DFT results

rhombohedral InCu₂Sn₄ [#166] | DFT-HSE06 | conventional cell volume (hexagonal axes) 487.9 Å³ | number of atoms in the cell 21 | volume per atom 23.23 Å³
WSi2 [P6/mmm] | PET-OMat-S (machine-learned potential) | unit cell volume 42.28 Å³ | number of formula units Z 1
rhombohedral Cu₂BiCl [#160] | DFT-PBE | volume of the conventional unit cell (hexagonal axes) 270.8 Å³ | number of formula units Z 3
monoclinic TaVGe₂Si₂ [#8] | DFT-PBE | unit cell volume (12 atoms) 178.6 Å³
tetragonal CaZrNbVO₈ [#119] | DFT-PBEsol | conventional cell volume 314.7 Å³ | number of formula units Z 2 | volume per atom 13.11 Å³
orthorhombic SrCaCdAsSb [#36] | DFT-PBEsol | volume of the conventional unit cell 568.2 Å³ | number of formula units Z 4
monoclinic ordered In₀.₅Al₀.₅Sb [#8] | MACE-MPA-0 (machine-learned potential) | unit cell volume (24 atoms) 787.3 Å³
BaCuO6I [P-31m] | DFT-r2SCAN | unit cell volume 279.7 Å³ | number of formula units Z 2 | volume per atom 15.54 Å³
monoclinic Sc₅Mo₂ [#12] | DFT-r2SCAN | volume of the unit cell (14 atoms) 299.5 Å³
hexagonal CaBi₂ZrO₆ [#187] | DFT-HSE06 | unit-cell volume 156.6 Å³ | number of atoms in the cell 10
Zr5Co19P12 [P-62m] | DFT-r2SCAN | unit cell volume 428.4 Å³ | number of atoms in the cell 36
tetragonal thorium oxysulfide (ThOS) [#129] | AM05 | unit cell volume (6 atoms) 104.0 Å³